Simulation summary

Calculations on Hg2InSb5 in Cm with r2SCAN+rVV10 yield a density ρ of 8.12 g/cm3, a ΔE vs. competing phases of 192 meV atom⁻¹, an atomisation energy per atom of 2.12 eV/atom and a Fermi-level density of states of 0.50 per eV per atom.